Calculated properties

Hg3InGa2C3 (P-62m)
functional: PET-MAD-S 1.6 (machine-learned potential)
unit cell volume (9 atoms): 160.1 Å³
volume per atom: 17.79 Å³

Ta4V2FeCo (P4/mmm, tetragonal)
functional: SevenNet-0 (machine-learned potential)
unit cell volume (Z = 2): 239.2 Å³